Simulation summary

Compound; Symmetry; Method; Energy above the convex hull [meV atom⁻¹]; Cohesive energy of the solid [eV per atom]; Density of states at the Fermi energy [per eV per atom]; Bare linear specific-heat coefficient γb [mJ/(mol K²)]; Mass density [g/cm3]; Formation enthalpy with spin-orbit coupling [eV per atom]; expt.
Bi4Rh; P4/nbm, tetragonal; r2SCAN+rVV10; 57; 3.28; 0.55; 6.50; 11.58; -0.040; Bi4Rh (α, Ia-3d): density 11.24 g/cm³ (pycnometric)
Ta2Mn3Co; R-3m; r²SCAN; 64; 5.17; 0.46; 6.54; 11.8; -0.122; -